With DFT-r2SCAN, we obtain for the (0 2 1) facet of Sr-Mg-Ga compound SrMg9Ga3 (C2/m) (outermost layer a half-occupied layer of Mg, subsurface SrMg4) a work function φ of 3.5 eV.
Calculations on MgNi2-type NbZn2 with DFT-r2SCAN yield a density of 8.40 g/cm3, an energy above the convex hull of competing phases of -28 meV/atom, a crystal binding energy relative to isolated atoms of 3.36 eV/atom and a D(E_F) of 0.28 per eV per atom.